With r2SCAN, we obtain for tetragonal Mo4W (space group #87) a Fermi-level DOS projected onto W 5d orbitals (per eV per W atom) of 0.38 and a Fermi-level DOS projected onto Mo 4d orbitals (per eV per Mo atom) of 0.47. With r2SCAN, we obtain for monoclinic Mg3Si2 (space group #15) a Fermi-level DOS projected onto Si 3p orbitals (per eV per Si atom) of 0.24. With r2SCAN, we obtain for tetragonal RuTa2Zr2 (space group #139) a Fermi-level DOS projected onto Zr 4d orbitals (per eV per Zr atom) of 0.80, a Fermi-level DOS projected onto Ta 5d orbitals (per eV per Ta atom) of 1.03 and a Fermi-level DOS projected onto Ru 4d orbitals (per eV per Ru atom) of 0.43. Calculations on tetragonal GePd2SiSr (space group #129) with r2SCAN yield a Fermi-level DOS projected onto Sr 4d orbitals (per eV per Sr atom) of 0.42, a Fermi-level DOS projected onto Pd 4d orbitals (per eV per Pd atom) of 0.27, a Fermi-level DOS projected onto Ge 4s orbitals (per eV per Ge atom) of 0.061, a Fermi-level DOS projected onto Ge 4p orbitals (per eV per Ge atom) of 0.47 and a Fermi-level DOS projected onto Si 3p orbitals (per eV per Si atom) of 0.59. Calculations on tetragonal GdMn2O5Ra (space group #123) with r²SCAN+U yield a Fermi-level DOS projected onto Ra 6d orbitals (per eV per Ra atom) of 0.002, a Fermi-level DOS projected onto Gd 5d orbitals (per eV per Gd atom) of 0.007, a Fermi-level DOS projected onto Gd 4f orbitals (per eV per Gd atom) of 0.004, a Fermi-level DOS projected onto Mn 3d orbitals (per eV per Mn atom) of 0.20 and a Fermi-level DOS projected onto O 2p orbitals (per eV per O atom) of 0.060. Calculations on trigonal IrPd2Te6 (space group #162) with r²SCAN+rVV10 yield a Fermi-level DOS projected onto Pd 4d orbitals (per eV per Pd atom) of 0.20, a Fermi-level DOS projected onto Ir 5d orbitals (per eV per Ir atom) of 0.21, a Fermi-level DOS projected onto Te 5s orbitals (per eV per Te atom) of 0.020 and a Fermi-level DOS projected onto Te 5p orbitals (per eV per Te atom) of 0.33. Calculations on orthorhombic Ca8Ga2In (space group #71) with r2SCAN yield a Fermi-level DOS projected onto Ca 3d orbitals (per eV per Ca atom) of 0.27, a Fermi-level DOS projected onto In 5s orbitals (per eV per In atom) of 0.004, a Fermi-level DOS projected onto In 5p orbitals (per eV per In atom) of 0.16, a Fermi-level DOS projected onto Ga 4s orbitals (per eV per Ga atom) of 0.003 and a Fermi-level DOS projected onto Ga 4p orbitals (per eV per Ga atom) of 0.15. Calculations on monoclinic C2Nb4NiS4 (space group #10) with r2SCAN yield a Fermi-level DOS projected onto Ni 3d orbitals (per eV per Ni atom) of 0.58, a Fermi-level DOS projected onto Nb 4d orbitals (per eV per Nb atom) of 0.46, a Fermi-level DOS projected onto C 2p orbitals (per eV per C atom) of 0.070 and a Fermi-level DOS projected onto S 3p orbitals (per eV per S atom) of 0.13. Calculations on cubic AlCr4Hf (space group #216) with r2SCAN yield a Fermi-level DOS projected onto Hf 5d orbitals (per eV per Hf atom) of 1.16, a Fermi-level DOS projected onto Cr 3d orbitals (per eV per Cr atom) of 1.02 and a Fermi-level DOS projected onto Al 3p orbitals (per eV per Al atom) of 0.24. With r2SCAN, we obtain for orthorhombic Cu6Zn5 (space group #71) a Fermi-level DOS projected onto Cu 3d orbitals (per eV per Cu atom) of 0.069 and a Fermi-level DOS projected onto Zn 3d orbitals (per eV per Zn atom) of 0.006. With r2SCAN, we obtain for tetragonal FeSc3Zn2 (space group #123) a Fermi-level DOS projected onto Sc 3d orbitals (per eV per Sc atom) of 0.85, a Fermi-level DOS projected onto Fe 3d orbitals (per eV per Fe atom) of 1.65 and a Fermi-level DOS projected onto Zn 3d orbitals (per eV per Zn atom) of 0.015. With r²SCAN+rVV10, we obtain for monoclinic AuBa4BrI2 (space group #10) a Fermi-level DOS projected onto Ba 5d orbitals (per eV per Ba atom) of 0.84, a Fermi-level DOS projected onto Au 5d orbitals (per eV per Au atom) of 0.071, a Fermi-level DOS projected onto I 5p orbitals (per eV per I atom) of 0.041 and a Fermi-level DOS projected onto Br 4p orbitals (per eV per Br atom) of 0.030. Calculations on tetragonal Nb2Ni2Pt (space group #127) with r2SCAN yield a Fermi-level DOS projected onto Nb 4d orbitals (per eV per Nb atom) of 0.90, a Fermi-level DOS projected onto Ni 3d orbitals (per eV per Ni atom) of 0.42 and a Fermi-level DOS projected onto Pt 5d orbitals (per eV per Pt atom) of 0.29. Calculations on monoclinic Cu5S7Sn2 (space group #5) with r2SCAN yield a Fermi-level DOS projected onto Cu 3d orbitals (per eV per Cu atom) of 0.49, a Fermi-level DOS projected onto Sn 5s orbitals (per eV per Sn atom) of 0.012, a Fermi-level DOS projected onto Sn 5p orbitals (per eV per Sn atom) of 0.035 and a Fermi-level DOS projected onto S 3p orbitals (per eV per S atom) of 0.35. Calculations on CaPdSn4 (space group P21/m) with r2SCAN yield a Fermi-level DOS projected onto Ca 3d orbitals (per eV per Ca atom) of 0.27, a Fermi-level DOS projected onto Pd 4d orbitals (per eV per Pd atom) of 0.21, a Fermi-level DOS projected onto Sn 5s orbitals (per eV per Sn atom) of 0.096 and a Fermi-level DOS projected onto Sn 5p orbitals (per eV per Sn atom) of 0.40. With r2SCAN, we obtain for orthorhombic Ir4ScZr3 (space group #47) a Fermi-level DOS projected onto Sc 3d orbitals (per eV per Sc atom) of 0.53, a Fermi-level DOS projected onto Zr 4d orbitals (per eV per Zr atom) of 0.88 and a Fermi-level DOS projected onto Ir 5d orbitals (per eV per Ir atom) of 0.48. With r2SCAN, we obtain for orthorhombic AuBa2Si3 (space group #69) a Fermi-level DOS projected onto Ba 5d orbitals (per eV per Ba atom) of 0.23, a Fermi-level DOS projected onto Au 5d orbitals (per eV per Au atom) of 0.021 and a Fermi-level DOS projected onto Si 3p orbitals (per eV per Si atom) of 0.12. Calculations on orthorhombic GaPdSn (space group #62) with r2SCAN yield a Fermi-level DOS projected onto Pd 4d orbitals (per eV per Pd atom) of 0.16, a Fermi-level DOS projected onto Ga 4s orbitals (per eV per Ga atom) of 0.052, a Fermi-level DOS projected onto Ga 4p orbitals (per eV per Ga atom) of 0.29, a Fermi-level DOS projected onto Sn 5s orbitals (per eV per Sn atom) of 0.044 and a Fermi-level DOS projected onto Sn 5p orbitals (per eV per Sn atom) of 0.43. Calculations on YbMg2Cu9 (space group P63/mmc) with r2SCAN yield a Fermi-level DOS projected onto Yb 5d orbitals (per eV per Yb atom) of 0.70, a Fermi-level DOS projected onto Yb 4f orbitals (per eV per Yb atom) of 0.83 and a Fermi-level DOS projected onto Cu 3d orbitals (per eV per Cu atom) of 0.094. With r2SCAN, we obtain for Ca2Hg (space group Pnma) a Fermi-level DOS projected onto Ca 3d orbitals (per eV per Ca atom) of 0.74 and a Fermi-level DOS projected onto Hg 5d orbitals (per eV per Hg atom) of 0.010. With r2SCAN, we obtain for Pd4Ag4Au (space group I4/mmm) a Fermi-level DOS projected onto Pd 4d orbitals (per eV per Pd atom) of 0.43, a Fermi-level DOS projected onto Ag 4d orbitals (per eV per Ag atom) of 0.049 and a Fermi-level DOS projected onto Au 5d orbitals (per eV per Au atom) of 0.084. Calculations on tetragonal AgGa2Se4 (space group #82) with r²SCAN+rVV10 yield a Fermi-level DOS projected onto Ag 4d orbitals (per eV per Ag atom) of 0.65, a Fermi-level DOS projected onto Ga 4s orbitals (per eV per Ga atom) of 0.009, a Fermi-level DOS projected onto Ga 4p orbitals (per eV per Ga atom) of 0.053 and a Fermi-level DOS projected onto Se 4p orbitals (per eV per Se atom) of 1.08. With r2SCAN, we obtain for Fe3Pd (space group P4/mmm) a Fermi-level DOS projected onto Fe 3d orbitals (per eV per Fe atom) of 0.70 and a Fermi-level DOS projected onto Pd 4d orbitals (per eV per Pd atom) of 0.40. Calculations on monoclinic CMg2Y6 (space group #12) with r2SCAN yield a Fermi-level DOS projected onto Y 4d orbitals (per eV per Y atom) of 0.53 and a Fermi-level DOS projected onto C 2p orbitals (per eV per C atom) of 0.047. With r2SCAN, we obtain for orthorhombic MoNb3Ru2 (space group #65) a Fermi-level DOS projected onto Nb 4d orbitals (per eV per Nb atom) of 0.65, a Fermi-level DOS projected onto Mo 4d orbitals (per eV per Mo atom) of 0.22 and a Fermi-level DOS projected onto Ru 4d orbitals (per eV per Ru atom) of 0.61. With r²SCAN+rVV10, we obtain for rhombohedral GaHgSbTe (space group #160) a Fermi-level DOS projected onto Hg 5d orbitals (per eV per Hg atom) of 0.00, a Fermi-level DOS projected onto Ga 4s orbitals (per eV per Ga atom) of 0.00, a Fermi-level DOS projected onto Ga 4p orbitals (per eV per Ga atom) of 0.00, a Fermi-level DOS projected onto Sb 5s orbitals (per eV per Sb atom) of 0.00, a Fermi-level DOS projected onto Sb 5p orbitals (per eV per Sb atom) of 0.003 and a Fermi-level DOS projected onto Te 5s orbitals (per eV per Te atom) of 0.00. With r2SCAN, we obtain for MgRhCuGa (space group Pmmm) a Fermi-level DOS projected onto Rh 4d orbitals (per eV per Rh atom) of 0.82, a Fermi-level DOS projected onto Cu 3d orbitals (per eV per Cu atom) of 0.097, a Fermi-level DOS projected onto Ga 4s orbitals (per eV per Ga atom) of 0.063 and a Fermi-level DOS projected onto Ga 4p orbitals (per eV per Ga atom) of 0.43. Calculations on tetragonal Al2Pd5Yb (space group #139) with r2SCAN yield a Fermi-level DOS projected onto Yb 5d orbitals (per eV per Yb atom) of 0.46, a Fermi-level DOS projected onto Yb 4f orbitals (per eV per Yb atom) of 3.87, a Fermi-level DOS projected onto Pd 4d orbitals (per eV per Pd atom) of 0.22 and a Fermi-level DOS projected onto Al 3p orbitals (per eV per Al atom) of 0.40. Calculations on Cu5Zn (space group Amm2) with r2SCAN yield a Fermi-level DOS projected onto Cu 3d orbitals (per eV per Cu atom) of 0.095 and a Fermi-level DOS projected onto Zn 3d orbitals (per eV per Zn atom) of 0.008.